Simulation summary

According to r2SCAN+D3(BJ)-ATM, CuKS (space group Cmcm, orthorhombic) (remark: doubtful) has a hole eff. mass (directional harmonic avg.) of 1.132 m₀. At the PBEsol level, Al6BP7 (space group R3m) shows a hole eff. mass (directional harmonic avg.) of 0.352 m₀. According to r²SCAN, Al8P5As3 (space group Amm2, orthorhombic) has a hole eff. mass (directional harmonic avg.) of 0.331 m₀, a modulus of rigidity (Hill average) of 49.07 GPa, an isotropic Young's modulus in the Voigt–Reuss–Hill (VRH) scheme of 123.4 GPa, a Poisson's ratio (Voigt–Reuss–Hill average) of 0.258 and a Vickers hardness predicted by an empirical model of 7.410 GPa. According to r2SCAN+rVV10, MnK2Br4 (space group I4/mmm, tetragonal) (remark: not the ground state) has a hole eff. mass (directional harmonic avg.) of 0.490 m₀ and a maximum atom-resolved spin moment of 4.592 μB. At the TASK level, InAuTi (space group F-43m, cubic) shows a hole eff. mass (directional harmonic avg.) of 0.513 m₀. At the GLLB-SC level, defect chalcopyrite HgGa2Se4 (space group I-4) (+2% uniaxial strain along [001]) shows a hole eff. mass (directional harmonic avg.) of 0.300 m₀. According to r²SCAN, YAgS2 (space group P3m1) has a hole eff. mass (directional harmonic avg.) of 0.995 m₀. At the r²SCAN level, AuKRbP (space group Ama2, orthorhombic) (remark: doubtful: two programs disagree under PBEsol) shows a hole eff. mass (directional harmonic avg.) of 1.721 m₀. At the r²SCAN level, WInAlO6 (space group P312, trigonal) shows a hole eff. mass (directional harmonic avg.) of 0.965 m₀, a max. Γ phonon freq. (computed cell) of 849.0 1/cm and an E_mix (ref. Al2WO6 and In2WO6, both P-31m) of 39.33 meV atom⁻¹. At the LDA level, C4H6N4O3S2 (space group P-1, triclinic) ((100) plane strained biaxially by -0.5%) (remark: doubtful) shows a hole eff. mass (directional harmonic avg.) of 5.601 m₀. At the r²SCAN level, Mg2CdZnO4 (space group Pm) (remark: doubtful) shows a hole eff. mass (directional harmonic avg.) of 1.231 m₀. At the r2SCAN+D3(BJ) level, C22F14 (space group P21/c, monoclinic) (under biaxial strain of -3% in the (010) plane, other dimensions fixed) shows a hole eff. mass (directional harmonic avg.) of 1.702 m₀. According to r²SCAN, NaLa2TaS5O (space group P1) has a hole eff. mass (directional harmonic avg.) of 0.723 m₀ and a max. Γ phonon freq. (computed cell) of 576.4 1/cm. At the PBEsol level, GaAl5P4As2 (space group Cm) (+1% biaxial strain in the (001) plane) shows a hole eff. mass (directional harmonic avg.) of 0.336 m₀, an energy relative to the unstrained structure of 1.846 meV atom⁻¹ and a direction-averaged in-plane stress σ_ip (positive for tension) of 1.407 GPa. At the HSE06 level, monoclinic ZrO2 (space group P21/c) (+1.5% shear strain between [010] and [100]) (remark: doubtful) shows a hole eff. mass (directional harmonic avg.) of 2.463 m₀. According to rev-vdW-DF2, Al6Te2Se3S (space group P3m1) (-2% biaxial strain in the (0001) plane) has a hole eff. mass (directional harmonic avg.) of 0.319 m₀, an energy relative to the unstrained structure of 7.222 meV atom⁻¹ and a direction-averaged in-plane stress σ_ip (positive for tension) of -2.211 GPa.